Computed values

According to r2SCAN, cubic Na3SbSe4 has a conventional cell volume (16 atoms) of 421.0 Å³ and a volume per atom of 26.31 Å³.
According to r2SCAN, johnbaumite (Ca5(AsO4)3(OH)) [P63] has a unit cell volume (Z = 2) of 574.2 Å³ and a volume per atom of 13.05 Å³.